formula	functional	remark	metal work function after separation from the dielectric [eV]	unrelaxed W_ad [J m⁻²]
amorphous HfSiO₄ with a crystalline NbTaC₂ overlayer, with 2 O/nm² at the interface	DFT (r2SCAN)	a learned potential made the glass	5.425	2.052